Simulation summary

Calculations on CoPtF6 in P-31c with r²SCAN+U yield a 298 K rms displacement ⟨u_c²⟩^(1/2) of cobalt atoms of 0.086 Å, a √⟨u_⊥c²⟩ of Co at 298 K of 0.084 Å, a 298 K rms displacement ⟨u_c²⟩^(1/2) of platinum atoms of 0.072 Å, a √⟨u_⊥c²⟩ of Pt at 298 K of 0.074 Å, a 298 K rms displacement ⟨u_c²⟩^(1/2) of fluorine atoms of 0.112 Å and a √⟨u_⊥c²⟩ of F at 298 K of 0.104 Å.

Calculations on B2 Mn1 O6 Ti1 in R$\bar{3}$, No. 148 with r²SCAN+U yield a 298 K rms displacement ⟨u_c²⟩^(1/2) of manganese atoms of 0.077 Å, a √⟨u_⊥c²⟩ of Mn at 298 K of 0.077 Å, a 298 K rms displacement ⟨u_c²⟩^(1/2) of titanium atoms of 0.066 Å, a √⟨u_⊥c²⟩ of Ti at 298 K of 0.060 Å, a 298 K rms displacement ⟨u_c²⟩^(1/2) of boron atoms of 0.076 Å and a √⟨u_⊥c²⟩ of B at 298 K of 0.064 Å.

Calculations on C2 Ta1 Ti1 in P4/mmm, No. 123 with r2SCAN yield a 298 K rms displacement ⟨u_c²⟩^(1/2) of titanium atoms of 0.052 Å, a √⟨u_⊥c²⟩ of Ti at 298 K of 0.057 Å, a 298 K rms displacement ⟨u_c²⟩^(1/2) of tantalum atoms of 0.049 Å, a √⟨u_⊥c²⟩ of Ta at 298 K of 0.050 Å, a 298 K rms displacement ⟨u_c²⟩^(1/2) of carbon atoms of 0.056 Å and a √⟨u_⊥c²⟩ of C at 298 K of 0.059 Å.

Calculations on La1 O16 V4 Y3 in C222, No. 21 with r2SCAN yield an rms vibrational amplitude of V in the a direction at 298 K of 0.060 Å, a root-mean-square displacement of vanadium atoms along b at 298 K of 0.072 Å, a 298 K rms displacement ⟨u_c²⟩^(1/2) of vanadium atoms of 0.072 Å, an rms vibrational amplitude of O in the a direction at 298 K of 0.088 Å, a root-mean-square displacement of oxygen atoms along b at 298 K of 0.103 Å and a 298 K rms displacement ⟨u_c²⟩^(1/2) of oxygen atoms of 0.103 Å.

With r2SCAN, we obtain for O4 P1 Zr1 in Cm, No. 8 an rms vibrational amplitude of O in the a direction at 298 K of 0.091 Å, a root-mean-square displacement of oxygen atoms along b at 298 K of 0.100 Å and a 298 K rms displacement ⟨u_c²⟩^(1/2) of oxygen atoms of 0.105 Å.

With r2SCAN, we obtain for 2H-AgGaO$_{2}$ in P6$_{3}$/mmc, No. 194 a 298 K rms displacement ⟨u_c²⟩^(1/2) of silver atoms of 0.068 Å, a √⟨u_⊥c²⟩ of Ag at 298 K of 0.096 Å, a 298 K rms displacement ⟨u_c²⟩^(1/2) of gallium atoms of 0.075 Å, a √⟨u_⊥c²⟩ of Ga at 298 K of 0.062 Å, a 298 K rms displacement ⟨u_c²⟩^(1/2) of oxygen atoms of 0.071 Å and a √⟨u_⊥c²⟩ of O at 298 K of 0.073 Å.

With r²SCAN+rVV10, we obtain for CrAsSe3 in Pnma an rms vibrational amplitude of Se in the a direction at 298 K of 0.119 Å, a root-mean-square displacement of selenium atoms along b at 298 K of 0.088 Å and a 298 K rms displacement ⟨u_c²⟩^(1/2) of selenium atoms of 0.108 Å.

Calculations on K2 O2 Sn1 in P2$_{1}$2$_{1}$2$_{1}$, No. 19 with r2SCAN yield an rms vibrational amplitude of K in the a direction at 298 K of 0.155 Å, a root-mean-square displacement of potassium atoms along b at 298 K of 0.138 Å, a 298 K rms displacement ⟨u_c²⟩^(1/2) of potassium atoms of 0.137 Å, an rms vibrational amplitude of Sn in the a direction at 298 K of 0.109 Å, a root-mean-square displacement of tin atoms along b at 298 K of 0.110 Å and a 298 K rms displacement ⟨u_c²⟩^(1/2) of tin atoms of 0.107 Å.

Calculations on Ba2Mg17 in R-3m with r2SCAN yield a 298 K rms displacement ⟨u_c²⟩^(1/2) of barium atoms of 0.112 Å, a √⟨u_⊥c²⟩ of Ba at 298 K of 0.106 Å, a 298 K rms displacement ⟨u_c²⟩^(1/2) of magnesium atoms of 0.121 Å and a √⟨u_⊥c²⟩ of Mg at 298 K of 0.126 Å.

Calculations on As1 Fe1 Li1 in P4/nmm, No. 129 with r2SCAN yield a 298 K rms displacement ⟨u_c²⟩^(1/2) of lithium atoms of 0.122 Å, a √⟨u_⊥c²⟩ of Li at 298 K of 0.150 Å, a 298 K rms displacement ⟨u_c²⟩^(1/2) of iron atoms of 0.091 Å, a √⟨u_⊥c²⟩ of Fe at 298 K of 0.083 Å, a 298 K rms displacement ⟨u_c²⟩^(1/2) of arsenic atoms of 0.088 Å and a √⟨u_⊥c²⟩ of As at 298 K of 0.086 Å.

Calculations on N8 Sc5 Ti3 in R$\bar{3}$m, No. 166 with r2SCAN yield a 298 K rms displacement ⟨u_c²⟩^(1/2) of scandium atoms of 0.054 Å, a √⟨u_⊥c²⟩ of Sc at 298 K of 0.052 Å, a 298 K rms displacement ⟨u_c²⟩^(1/2) of titanium atoms of 0.056 Å, a √⟨u_⊥c²⟩ of Ti at 298 K of 0.061 Å, a 298 K rms displacement ⟨u_c²⟩^(1/2) of nitrogen atoms of 0.059 Å and a √⟨u_⊥c²⟩ of N at 298 K of 0.059 Å.

Calculations on wurtzite-derived Zn$_{3}$WN$_{4}$ with r2SCAN yield an rms vibrational amplitude of Zn in the a direction at 298 K of 0.078 Å, a root-mean-square displacement of zinc atoms along b at 298 K of 0.078 Å, a 298 K rms displacement ⟨u_c²⟩^(1/2) of zinc atoms of 0.079 Å, an rms vibrational amplitude of W in the a direction at 298 K of 0.055 Å, a root-mean-square displacement of tungsten atoms along b at 298 K of 0.055 Å and a 298 K rms displacement ⟨u_c²⟩^(1/2) of tungsten atoms of 0.058 Å.